Simulation summary

When C₁₀H₆AgNO₂ in P1̄ is calculated with r²SCAN+rVV10 shifted to the HSE06 gap, the zero-frequency electronic refractive index is 1.92, the optical permittivity ε_opt is 3.70, the index of refraction n for 589 nm light is 2.00, the long-wavelength refractive-index anisotropy is 0.562, the birefringence at 589 nm is 0.647 and the V-number is 16.
When K₂CaTa₂O₇ in I4/mmm is calculated with r²SCAN shifted to the HSE06 gap, the zero-frequency electronic refractive index is 1.93, the optical permittivity ε_opt is 3.72, the index of refraction n for 589 nm light is 1.97, the long-wavelength refractive-index anisotropy is 0.056, the birefringence at 589 nm is 0.057 and the V-number is 33.
We ran r²SCAN+U+rVV10 shifted to the HSE06 gap on Cs₂MnICl₆ in I4/mmm and found that its zero-frequency electronic refractive index is 2.22, its optical permittivity ε_opt is 4.95, its long-wavelength refractive-index anisotropy is 0.207, its birefringence at 589 nm is 1.014, its photon energy hν at the 1 per micron onset of direct absorption is 1.51 eV and its calculated absorption threshold measured from the band-gap energy is 0.00 eV.
When C₆H₁₀Cl₄CuN₈ in P2₁/c is calculated with r²SCAN+rVV10 shifted to the HSE06 gap, the zero-frequency electronic refractive index is 1.73, the optical permittivity ε_opt is 2.99, the index of refraction n for 589 nm light is 1.76, the long-wavelength refractive-index anisotropy is 0.162, the birefringence at 589 nm is 0.161 and the V-number is 28.
We ran r²SCAN+U shifted to the HSE06 gap on K₂BaUF₈ in I4̄m2 and found that its zero-frequency electronic refractive index is 1.49, its optical permittivity ε_opt is 2.22, its index of refraction n for 589 nm light is 1.50, its long-wavelength refractive-index anisotropy is 0.011, its birefringence at 589 nm is 0.012 and its V-number is 79.
When Sr3C3H2 in Cmcm is calculated with r²SCAN shifted to the HSE06 gap, the zero-frequency electronic refractive index is 2.28, the optical permittivity ε_opt is 5.22, the index of refraction n for 589 nm light is 2.85, the long-wavelength refractive-index anisotropy is 0.609, the birefringence at 589 nm is 1.446 and the photon energy hν at the 1 per micron onset of direct absorption is 1.98 eV.
When Na₂VO₂(PO₄) in P2₁/c is calculated with r²SCAN shifted to the HSE06 gap, the zero-frequency electronic refractive index is 1.70, the optical permittivity ε_opt is 2.89, the index of refraction n for 589 nm light is 1.73, the long-wavelength refractive-index anisotropy is 0.045, the birefringence at 589 nm is 0.051 and the V-number is 33.
We ran r²SCAN+rVV10 shifted to the HSE06 gap on CsKHgBr₄ in P2₁/m and found that its zero-frequency electronic refractive index is 1.80, its optical permittivity ε_opt is 3.26, its index of refraction n for 589 nm light is 1.86, its long-wavelength refractive-index anisotropy is 0.024, its birefringence at 589 nm is 0.020 and its V-number is 18.
We ran r²SCAN+rVV10 shifted to the HSE06 gap on CsAcS₂ in R3̄m and found that its zero-frequency electronic refractive index is 2.07, its optical permittivity ε_opt is 4.27, its index of refraction n for 589 nm light is 2.15, its long-wavelength refractive-index anisotropy is 0.064, its birefringence at 589 nm is 0.078 and its V-number is 18.
When C₇H₁₆F₃NO₃S in P1̄ is calculated with r²SCAN+rVV10 shifted to the HSE06 gap, the zero-frequency electronic refractive index is 1.50, the optical permittivity ε_opt is 2.24, the index of refraction n for 589 nm light is 1.50, the long-wavelength refractive-index anisotropy is 0.018, the birefringence at 589 nm is 0.019 and the V-number is 81.
When AgCu₃F₇ in P1̄ is calculated with r²SCAN shifted to the HSE06 gap, the zero-frequency electronic refractive index is 1.65, the optical permittivity ε_opt is 2.73, the index of refraction n for 589 nm light is 1.69, the long-wavelength refractive-index anisotropy is 0.135, the birefringence at 589 nm is 0.160 and the V-number is 18.
We ran r²SCAN shifted to the HSE06 gap on RaBe₂P₂ in I4/mmm and found that its zero-frequency electronic refractive index is 3.00, its optical permittivity ε_opt is 9.03, its index of refraction n for 589 nm light is 3.18, its long-wavelength refractive-index anisotropy is 0.115, its birefringence at 589 nm is 0.225 and its photon energy hν at the 1 per micron onset of direct absorption is 1.18 eV.
When CaLaAsS in R3m is calculated with r²SCAN+rVV10 shifted to the HSE06 gap, the zero-frequency electronic refractive index is 2.83, the optical permittivity ε_opt is 8.00, the index of refraction n for 589 nm light is 3.32, the long-wavelength refractive-index anisotropy is 0.098, the birefringence at 589 nm is 0.089 and the photon energy hν at the 1 per micron onset of direct absorption is 1.63 eV.
We ran r²SCAN+U shifted to the HSE06 gap on RbCoAsO₄ in R3̄ and found that its zero-frequency electronic refractive index is 1.72, its optical permittivity ε_opt is 2.95, its index of refraction n for 589 nm light is 1.74, its long-wavelength refractive-index anisotropy is 0.019, its birefringence at 589 nm is 0.022 and its V-number is 39.
When TlAcSe₂ in R3̄m is calculated with r²SCAN+rVV10 shifted to the HSE06 gap, the zero-frequency electronic refractive index is 2.59, the optical permittivity ε_opt is 6.73, the index of refraction n for 589 nm light is 2.82, the long-wavelength refractive-index anisotropy is 0.014, the birefringence at 589 nm is 0.014 and the photon energy hν at the 1 per micron onset of direct absorption is 2.95 eV.
We ran r²SCAN+U shifted to the HSE06 gap on VSiO(PO₄)₂ in P4/ncc and found that its zero-frequency electronic refractive index is 1.67, its optical permittivity ε_opt is 2.80, its index of refraction n for 589 nm light is 1.69, its long-wavelength refractive-index anisotropy is 0.120, its birefringence at 589 nm is 0.131 and its V-number is 54.
When CdHfCl6 in P-31c is calculated with r²SCAN+rVV10 shifted to the HSE06 gap, the zero-frequency electronic refractive index is 1.86, the optical permittivity ε_opt is 3.45, the index of refraction n for 589 nm light is 1.90, the long-wavelength refractive-index anisotropy is 0.031, the birefringence at 589 nm is 0.035 and the V-number is 30.
We ran r²SCAN+rVV10 shifted to the HSE06 gap on C₁₂H₁₂CoN₄O₄ in C2/c and found that its zero-frequency electronic refractive index is 1.72, its optical permittivity ε_opt is 2.96, its index of refraction n for 589 nm light is 1.75, its long-wavelength refractive-index anisotropy is 0.170, its birefringence at 589 nm is 0.185 and its V-number is 29.
When cerium oxyselenide (Ce₂O₂Se) in P3̄m1 is calculated with r²SCAN shifted to the HSE06 gap, the zero-frequency electronic refractive index is 2.26, the optical permittivity ε_opt is 5.10, the index of refraction n for 589 nm light is 2.41, the long-wavelength refractive-index anisotropy is 0.011, the birefringence at 589 nm is 0.084 and the photon energy hν at the 1 per micron onset of direct absorption is 2.71 eV.
Experiment gives ZnTe (F-43m) a refractive index of 3.1 (300 K, near band gap, long-wavelength side). Experiment gives ZnTe (zincblende, F-43m) an electronic permittivity of 7.3. When wurtzite zinc telluride in P6₃mc is calculated with r²SCAN shifted to the HSE06 gap with spin–orbit coupling, the zero-frequency electronic refractive index is 2.71, the optical permittivity ε_opt is 7.33, the index of refraction n for 589 nm light is 3.00, the long-wavelength refractive-index anisotropy is 0.025, the birefringence at 589 nm is 0.027 and the photon energy hν at the 1 per micron onset of direct absorption is 2.19 eV.
We ran r²SCAN+rVV10 shifted to the HSE06 gap on La₂PdSe₃ in Pnma and found that its zero-frequency electronic refractive index is 3.28, its optical permittivity ε_opt is 10.8, its index of refraction n for 589 nm light is 3.86, its long-wavelength refractive-index anisotropy is 0.057, its birefringence at 589 nm is 0.173 and its photon energy hν at the 1 per micron onset of direct absorption is 1.03 eV.
We ran r²SCAN shifted to the HSE06 gap on Ca₃MnN₃ in Cmcm and found that its zero-frequency electronic refractive index is 2.58, its optical permittivity ε_opt is 6.66, its index of refraction n for 589 nm light is 3.04, its long-wavelength refractive-index anisotropy is 0.153, its birefringence at 589 nm is 0.523 and its photon energy hν at the 1 per micron onset of direct absorption is 1.97 eV.
Measurements on GaSe (phase not stated) find a refractive index of 3 (at 514 nm, coarsely rounded value), an electronic permittivity of 6.55 and a size of the birefringence of 0.373 (single crystal, negative uniaxial). When 4H-gallium(II) selenide is calculated with r²SCAN+rVV10 shifted to the HSE06 gap, the zero-frequency electronic refractive index is 2.67, the optical permittivity ε_opt is 7.14, the index of refraction n for 589 nm light is 2.90, the long-wavelength refractive-index anisotropy is 0.052, the birefringence at 589 nm is 0.033 and the photon energy hν at the 1 per micron onset of direct absorption is 2.12 eV.
When K₃BAs₂ in C2/c is calculated with r²SCAN+rVV10 shifted to the HSE06 gap, the zero-frequency electronic refractive index is 2.23, the optical permittivity ε_opt is 4.96, the index of refraction n for 589 nm light is 2.53, the long-wavelength refractive-index anisotropy is 0.719, the birefringence at 589 nm is 1.164 and the photon energy hν at the 1 per micron onset of direct absorption is 2.63 eV.